DFT results

Formula; Space group; Theory; Result
rhombohedral calcium hafnate (CaHfO3); R3c; LDA; "volume of the conventional unit cell (hexagonal axes) 375.8 Å³; number of formula units Z 6"
orthorhombic RhSiSe3Cl; Cmc21; r2SCAN+rVV10; "volume of the conventional unit cell (72 atoms) 1704 Å³; volume per atom 23.66 Å³"
KBaTa2O6; P4/mmm; r²SCAN; volume of the conventional unit cell (Z = 1) 132.2 Å³
rhombohedral MgGa2TiO6; R3; HSE06; volume of the conventional unit cell (hexagonal axes, 30 atoms) 296.7 Å³
Mg3ZnSe4; P-43m; MACE-MPA-0 (machine-learned potential); "volume of the conventional unit cell 210.4 Å³; number of formula units Z 1"
tetragonal Cd4SSe2Te; P-4m2; r²SCAN; "volume of the conventional unit cell 235.3 Å³; number of formula units Z 1; volume per atom 29.41 Å³"
tetragonal Lu2Co; I4/mcm; r²SCAN; "volume of the conventional unit cell 258.4 Å³; number of atoms in the cell 12; volume per atom 21.53 Å³"
tetragonal Li2SrGeS4; I-42m; r²SCAN; "volume of the conventional unit cell (Z = 2) 336.3 Å³; volume per atom 21.02 Å³"
tetragonal Ti3NbC4; I4/mmm; r²SCAN; volume of the conventional unit cell (Z = 2) 167.5 Å³
tetragonal Na3WO4Cl; P4/nmm; r2SCAN+D4; volume of the conventional unit cell (Z = 2) 292.7 Å³
monoclinic CuGa3O5; C2/m; r2SCAN+U+rVV10; "volume of the conventional unit cell 1152 Å³; number of atoms in the cell 108"
Ru2RhNi; P2/m; PBEsol; volume of the conventional unit cell (Z = 1) 51.08 Å³
cubic germanium monotelluride; -; r2SCAN+rVV10; volume of the conventional unit cell (Z = 4) 210.1 Å³
tetragonal RbKCa2Sb2; P4mm; PET-OMat-S (machine-learned potential); "volume of the conventional unit cell 243.9 Å³; number of formula units Z 1"
tetragonal CdRuNi2C; P4/mmm; PBEsol; "volume of the conventional unit cell 59.08 Å³; number of atoms in the cell 5; volume per atom 11.82 Å³"
SC16 gallium(III) arsenide; -; PET-OMat-S (machine-learned potential); volume of the conventional unit cell (Z = 8) 351.0 Å³
L10 VIr; P4/mmm; TPSS; "volume of the conventional unit cell 27.38 Å³; number of formula units Z 1"
monoclinic yttrium orthoaluminate (YAlO3); Cm; r²SCAN; "volume of the conventional unit cell 246.9 Å³; number of formula units Z 4"
orthorhombic WMn2B; Cmcm; r²SCAN; "volume of the conventional unit cell 173.1 Å³; number of formula units Z 4"
Ti2CoIr3; R-3m; MACE-MPA-0 (machine-learned potential); "volume of the conventional unit cell (hexagonal axes, Z = 3) 268.6 Å³; volume per atom 14.92 Å³"
tetragonal Ta2BeSi2; P4/mbm; r²SCAN; "volume of the conventional unit cell 142.8 Å³; number of formula units Z 2"
tetragonal Ti3Cu4; I4/mmm; MS-B86bl; "volume of the conventional unit cell 192.7 Å³; number of formula units Z 2"
monoclinic Cs3InH6; C2/m; r²SCAN; volume of the conventional unit cell (80 atoms) 1709 Å³
rhombohedral CsLi2LaI6; R3; PBEsol; volume of the conventional unit cell (hexagonal axes, Z = 3) 1152 Å³
tetragonal Fe6InGe; P4/mmm; PBEsol; "volume of the conventional unit cell 98.80 Å³; number of atoms in the cell 8"
K2LiAlP2; Ibam; WC; "volume of the conventional unit cell (24 atoms) 545.8 Å³; volume per atom 22.74 Å³"
monoclinic Pb3S2Se; P21/m; r²SCAN; "volume of the conventional unit cell 331.0 Å³; number of atoms in the cell 12"
orthorhombic K2CrO3; Cmc21; r2SCAN+U; "volume of the conventional unit cell (24 atoms) 435.8 Å³; volume per atom 18.16 Å³"
cubic HfNi4Ag; F-43m; HSE06; "volume of the conventional unit cell 309.0 Å³; number of atoms in the cell 24"
cubic Rb3Bi; Fm-3m; PBE; "volume of the conventional unit cell 765.1 Å³; number of formula units Z 4"
Cu2GaAlO4; P-3m1; r²SCAN; volume of the conventional unit cell (8 atoms) 83.12 Å³
Mg4InV3P16O48; P-1; r2SCAN+U; "volume of the conventional unit cell 891.4 Å³; number of formula units Z 1; volume per atom 12.38 Å³"